Computed values

With PBE+D3(BJ), we obtain for CuSbF2Br2 (P4mm, tetragonal) a unit cell volume (Z = 1) of 118.3 Å³ and a volume per atom of 19.72 Å³.
Calculations on PtIr3Rh12 (P4/mmm, tetragonal) with r2SCAN meta-GGA yield a unit cell volume (16 atoms) of 222.4 Å³.
With r²SCAN+SOC, we obtain for NbTi2Si2 (P4/mbm, tetragonal) a unit cell volume (10 atoms) of 153.4 Å³.
Calculations on Sc2Se3 (C2/m, monoclinic) with DFT-LDA yield a volume of the conventional unit cell (20 atoms) of 454.7 Å³.
Calculations on UOSe (P4/nmm, tetragonal) with r2SCAN meta-GGA yield a cell volume V (6 atoms) of 108.2 Å³.
With r2SCAN meta-GGA, we obtain for Ag6Zn7 (R-3m) a cell volume (hexagonal axes, Z = 3) of 601.0 Å³.
Calculations on La3N2 (R-3m, rhombohedral) with r2SCAN meta-GGA yield a unit cell volume (hexagonal axes, Z = 3) of 347.1 Å³ and a volume per atom of 23.14 Å³.
With r2SCAN meta-GGA, we obtain for ThHo2 (P-3m1, trigonal) a volume of the conventional unit cell of 94.11 Å³ and a number of atoms in the cell of 3.
With MACE-MPA-0 (machine-learned potential), we obtain for VMoSi (P-62m) a cell volume V of 127.9 Å³, a number of formula units Z of 3 and a volume per atom of 14.22 Å³.
With r²SCAN+rVV10, we obtain for La2Te3 (Pnma, orthorhombic) a unit cell volume of 683.4 Å³, a number of formula units Z of 4 and a volume per atom of 34.17 Å³.
With SevenNet-0 (machine-learned potential), we obtain for Li3In2 (P-3m1) a conventional cell volume of 100.1 Å³ and a number of formula units Z of 1.
With DFT (PBEsol), we obtain for Si5C3 (Amm2, orthorhombic) a conventional cell volume of 195.3 Å³ and a number of formula units Z of 2.